Computed values

Q: What does DFT-HSE06 give for SrMg2NiF8 (space group P2/m) (remark: doubtful)?
A: The average electron effective mass is 3.77 m0.

Q: What does r2SCAN with hybrid band edges give for amorphous Si3N4 on GaN (remark: a learned potential made the glass; this method failed a lab check: barrier for electrons)?
A: The conduction band offset (barrier for electrons) is 1.59 eV.
When the interface of GaN with Si3N4 (amorphous) is measured, the conduction band offset is 2.3 eV (Si3N4's edge is the higher, approximate, nominal SiN, LPCVD film).

Task: estimate the DFT-r2SCAN result for Na2B2S7 (space group C2/c).
Answer: electric field gradient V_zz at Na -0.33 ×10²¹ V/m², η of the EFG at Na 0.38, unsigned quadrupole coupling constant (QCC) of Na 0.826 MHz, highest nuclear quadrupole resonance frequency of sodium 0.423 MHz, electric field gradient V_zz at B -0.136 ×10²¹ V/m² and η of the EFG at B 0.97

Q: What does r2SCAN+U give for Li2MnCr2Ti2(PO4)6 (space group P-1)?
A: The energy above the convex hull is 5 meV/atom and the density is 3.16 g/cm^3.

Task: estimate the DFT-r2SCAN result for the YCuZnAs2(11-20) surface (space group P3m1) (YCuZnAs2-terminated, with YCuZnAs2 beneath, from the bulk band edges).
Answer: valence band maximum below the vacuum level 3.81 eV

Task: estimate the DFT-r2SCAN result for Zr2O(PO4)2 (space group Cmce).
Answer: electron Fröhlich parameter α_e 4.77, stabilisation energy of the electron polaron 409 meV, valence-band Fröhlich constant 6.08 and effective longitudinal optical phonon frequency 79 meV

Task: estimate the r2SCAN+rVV10 result for Ag(NH3)2F·2NH3 (space group Pnna).
Answer: number of 2p electrons per fluorine atom in filled states 5.7 and band center ε_2p − E_VBM of occupied F states -2.83 eV

Task: estimate the r2SCAN with HSE06 band edges result for a missing Ba atom in orthorhombic BaF2 (Δμ at the growth limit of lowest defect ΔH_f).
Answer: defect formation energy at the valence band maximum (q = +1) 3.13 eV, defect formation energy at the valence band maximum (q = -1) 3.90 eV and defect formation energy at the valence band maximum (q = -2) 6.49 eV

Task: estimate the PET-OMat-S (machine-learned potential) result for BeMgZn2Te4 (space group P-42m).
Answer: formation energy per atom -0.52 eV atom⁻¹

Task: estimate the r2SCAN+SOC result for free carriers (electrons) in C16H22CdN4O8 (space group P-1).
Answer: Seebeck coefficient (1e+18 cm⁻³ doping, 900 K) -712 μV K⁻¹, Seebeck coefficient (1e+19 cm⁻³ doping, 900 K) -513 μV K⁻¹, Seebeck coefficient (1e+20 cm⁻³ doping, 900 K) -314 μV K⁻¹ and Seebeck coefficient (1e+21 cm⁻³ doping, 900 K) -102 μV K⁻¹

Task: estimate the r2SCAN+rVV10 with HSE06 band edges result for Fm-3m LaS(100) on F-43m SiC(110) (remark: this method failed a lab check: a barrier's change between two metals on one substrate).
Answer: n-type SBH 0.67 eV and p-type SBH 1.56 eV

Task: estimate the r2SCAN+U result for tapiolite FeTa2O6.
Answer: bulk/shear modulus ratio 2.33, longitudinal sound velocity v_L 6.30 km/s, speed of sound (transverse waves) 3.29 km/s, Debye velocity 3.68 km/s, Debye temperature (Θ_D) 484 K and minimal lattice thermal conductivity (k_min) 1.4 W/mK

Task: estimate the BEEF-vdW result for η-TiNi3 (space group P6_3/mmc).
Answer: lattice parameter a 5.129 Å and lattice constant c 8.381 Å
Experimentally, it has a = 5.106, c = 8.307 Å (eta, hexagonal).

Q: What does DFT-r2SCAN give for Ge5C7 (space group Cm) (under biaxial strain of -3.6% in the (001) plane, other dimensions fixed) (remark: doubtful)?
A: The energy relative to the unstrained structure is 42.23 meV/atom.

Q: What does DFT-r2SCAN give for V32N3 (space group P2/m)?
A: The resistivity × MFP, worst axis is 22.3 ×10⁻¹⁶ Ω m².

Q: What does rSCAN give for rock-salt SrO?
A: The average electron effective mass is 0.52 m0.
In the lab, it shows an electron mass of 0.77 m_e (polaron, Hall mobility).